DFT results

HfW in P2_1/m
functional: HSE06
near-Fermi-level density of states (DOS, window half-width ≈ 0.2 eV): 0.732 states/eV per atom
avg. Fermi velocity vF: 4.423 10⁵ m/s

La4O3 in I4/mmm, biaxial ε∥ = +1%, (001) plane
functional: HSE06
near-Fermi-level density of states (DOS, window half-width ≈ 0.2 eV): 0.511 states/eV per atom

ordered Ta0.5Nb0.5P in Pmm2, biaxial ε∥ = +1.5%, (010) plane
functional: HSE06
near-Fermi-level density of states (DOS, window half-width ≈ 0.2 eV): 0.081 states/eV per atom
strain energy: 7.367 meV atom⁻¹
average in-plane stress (tensile positive): 5.037 GPa

LaPd5P in P4/mmm
functional: r2SCAN
near-Fermi-level density of states (DOS, window half-width ≈ 0.2 eV): 0.408 states/eV per atom

ScNiSi in P-62m
functional: HSE12s
near-Fermi-level density of states (DOS, window half-width ≈ 0.2 eV): 0.273 states/eV per atom

Mo4CuGeC2 in P-6m2, on the lattice of Mo4AuGeC2
functional: r2SCAN
near-Fermi-level density of states (DOS, window half-width ≈ 0.2 eV): 0.575 states/eV per atom
Hill-averaged shear modulus GH: 74.39 GPa
modulus of elasticity (Hill average): 194.3 GPa
C11: 291.8 GPa
C12: 99.09 GPa
C13: 126.1 GPa

Zr5Ru4Ni in P4/mmm
functional: HSE06
near-Fermi-level density of states (DOS, window half-width ≈ 0.2 eV): 0.486 states/eV per atom

Ta6Al7, (10-11) slab, approx. thickness 13 Å, Si instead of the outermost Al
functional: HSE06
near-Fermi-level density of states (DOS, window half-width ≈ 0.2 eV): 0.440 states/eV per atom

RuCoGaGe (110) in F-43m, film 8.3 angstroms in thickness
functional: r2SCAN
near-Fermi-level density of states (DOS, window half-width ≈ 0.2 eV): 0.504 states/eV per atom

VMo3 in Fm-3m, at 5 GPa
functional: HISS
near-Fermi-level density of states (DOS, window half-width ≈ 0.2 eV): 0.360 states/eV per atom
avg. Fermi velocity vF: 8.582 10⁵ m/s

Z phase (NbCrN)
functional: rMS-RPBEl
near-Fermi-level density of states (DOS, window half-width ≈ 0.2 eV): 0.366 states/eV per atom

TiPdNi2Ge2 in P4mm
functional: optB86b-vdW
near-Fermi-level density of states (DOS, window half-width ≈ 0.2 eV): 1.091 states/eV per atom
spin polarization near EF: -2.09 %
maximum spin magnetic moment on a single atom: 0.055 μB

FeNiTe in P-3m1, ultrathin sheet, N = 2 layers
functional: rVV10
near-Fermi-level density of states (DOS, window half-width ≈ 0.2 eV): 0.721 states/eV per atom
spin polarization near EF: -8.59 %
orbital moment of the most magnetic element: 0.049 μB

InBP2 in R3m, uniaxial [1-100] strain of +2.4%, laterally clamped
functional: PBEsol
near-Fermi-level density of states (DOS, window half-width ≈ 0.2 eV): 0.075 states/eV per atom
strain energy: 3.497 meV atom⁻¹
uniaxial stress (tension positive): 2.667 GPa

Ge3SSeTe4 in P3m1
functional: HISS
near-Fermi-level density of states (DOS, window half-width ≈ 0.2 eV): 0.524 states/eV per atom

TiMnTe4 in C2/m, biaxial ε∥ = +0.8%, (100) plane
functional: rev-vdW-DF2
near-Fermi-level density of states (DOS, window half-width ≈ 0.2 eV): 0.625 states/eV per atom
spin polarization near EF: 11.57 %
maximum spin magnetic moment on a single atom: 3.001 μB
strain energy: 0.465 meV atom⁻¹
average in-plane stress (tensile positive): 0.356 GPa

ordered GaAs0.4Sb0.6 in R3m, biaxial ε∥ = +0.75%, (0001) plane
functional: vdW-DF
near-Fermi-level density of states (DOS, window half-width ≈ 0.2 eV): 0.056 states/eV per atom
strain energy: 0.996 meV atom⁻¹
average in-plane stress (tensile positive): 0.714 GPa

HfRuIrGa in F-43m
functional: rSCAN
near-Fermi-level density of states (DOS, window half-width ≈ 0.2 eV): 0.079 states/eV per atom

SrGa4 in I4/mmm
functional: LDA
near-Fermi-level density of states (DOS, window half-width ≈ 0.2 eV): 0.217 states/eV per atom

Ti4MoWNi2 in P4/mmm
functional: LDA
near-Fermi-level density of states (DOS, window half-width ≈ 0.2 eV): 0.959 states/eV per atom

ruthenium dinitride in Pnnm, uniaxial [001] strain of +4.5%, laterally clamped
functional: HSE12s
near-Fermi-level density of states (DOS, window half-width ≈ 0.2 eV): 0.189 states/eV per atom
strain energy: 25.91 meV atom⁻¹
uniaxial stress (tension positive): 20.45 GPa

CuAu-I-type MnRh, lattice parameters set to VRh values
functional: BEEF-vdW
near-Fermi-level density of states (DOS, window half-width ≈ 0.2 eV): 1.349 states/eV per atom
avg. Fermi velocity vF: 3.492 10⁵ m/s
spin polarization near EF: 23.98 %
maximum spin magnetic moment on a single atom: 3.295 μB
measured: unstrained MnRh (tetragonal CuAu (L1_0) type, P4/mmm): ordered moment 2.3 μB (for Mn, 77 K, neutron diffraction)

FeSn4 in P4/mcc, ε_biax = +1.5% in the (001) plane, all other strains zero
functional: optB88-vdW
remark: doubtful
near-Fermi-level density of states (DOS, window half-width ≈ 0.2 eV): 0.435 states/eV per atom

Ba4Fe in Pm-3m
functional: r2SCAN
near-Fermi-level density of states (DOS, window half-width ≈ 0.2 eV): 0.725 states/eV per atom
spin polarization near EF: -53.45 %
Hill-averaged shear modulus GH: 7.20 GPa
modulus of elasticity (Hill average): 17.92 GPa
C11: 20.92 GPa
C12: 7.04 GPa